Calculated properties

At the r2SCAN+U level, trigonal Cr2Al4O9 (P-3c1) shows a modulus of elasticity in shear of 153 GPa and a modulus of elasticity of 380 GPa.
At the PET-OMAD-S (machine-learned potential) level, hexagonal Au2ScMgSi2 (P-6m2) shows a softest optical mode frequency at q = 0 (negative if unstable) of 75.42 cm⁻¹.
According to PET-OMat-S (machine-learned potential), rhombohedral CoMo2W (R-3m) has a volume of 14.8 Å3/atom.
At the r²SCAN level, orthorhombic Sn2LaSr (Pmc21) shows a mean Bader charge on strontium atoms of 1.31 e, a mean Bader charge on lanthanum atoms of 1.29 e and a mean Bader charge on tin atoms of -1.30 e.
At the r²SCAN level, BaYbIr2N2 (P-4m2) shows an Yb spin moment magnitude (with SOC) of 0.30 Bohr magnetons and a net μ_spin (SOC) of 0.30 μB per formula unit.
According to r²SCAN, orthorhombic InHgCsF6 (Imma) has a ΔH_f of -2.47 eV per atom.
According to r²SCAN, Sr2Cu(PO4)2 (C2/m) has an incompressibility of 74 GPa.
According to r2SCAN+rVV10, monoclinic SnCeCs2S4 (P2/m) has an E_above_hull of 83 meV/atom, a cohesive energy (E_coh) of 4.20 eV per atom, a crystallographic density D_x of 4.49 g/cm^3 and a formation enthalpy with spin-orbit coupling of -1.488 eV per atom.
According to r²SCAN, tetragonal Pd3MgSr2Ge4 (P-4m2) has an elastic stiffness C11 of 126 GPa, an elastic stiffness C12 of 44.7 GPa, an elastic stiffness C13 of 68.6 GPa, an elastic stiffness C33 of 120 GPa, an elastic stiffness C44 of 41.9 GPa and an elastic stiffness C66 of 23.9 GPa.
At the r2SCAN+rVV10 level, orthorhombic C12H12N4NiO4 (Fddd) shows an elastic stiffness C11 of 65.0 GPa, an elastic stiffness C12 of 14.8 GPa, an elastic stiffness C13 of 11.1 GPa, an elastic stiffness C22 of 30.6 GPa, an elastic stiffness C23 of 18.9 GPa and an elastic stiffness C33 of 36.0 GPa.
According to HSE, the (1 0 0) cubic GeSi7 surface (P-43m) (top layer 2 Si, then 2 Si and 2 Si, from the bulk band edges) has a CBM depth below vacuum of 4.14 eV.
At the HSE level, Sr3YAl8 (P3m1) shows a calculated band gap of 0.00 eV.
According to r2SCAN+U, Sr3LaMn2W2O12 (P1) has a VB1–VB2 splitting in the spin channel of the VBM of 0.40 eV.
At the r²SCAN level, Ba3Ga3NbSi2O14 (P321) (at 600 K) shows a phonon thermal conductivity in the a direction inside one 100 nm grain of 1.3 W m⁻¹ K⁻¹, an intragrain lattice thermal conductivity along b for a grain size of 100 nm of 1.3 W m⁻¹ K⁻¹ and an intragranular κ_lat along the c axis (grain size 100 nm) of 1.7 W m⁻¹ K⁻¹.
According to r2SCAN+rVV10, Ca3Mg2Cu2Sb4 (P-3m1) (at 600 K) has a κ_lat of 1.5 W m⁻¹ K⁻¹, an isotopically pure lattice thermal conductivity of 1.5 W m⁻¹ K⁻¹, a phonon thermal conductivity for a grain size of 100 nm of 1.2 W m⁻¹ K⁻¹, a lattice heat diffusivity of 0.91 mm²/s, a volumetric specific heat at constant volume of 1.63 MJ/(m³ K) and a heat-capacity-weighted anharmonic phonon linewidth as a percentage of frequency of 3.8.
According to r²SCAN, trigonal HgK2Cs3F9 (P-3m1) has a ΔH_f of -2.36 eV per atom.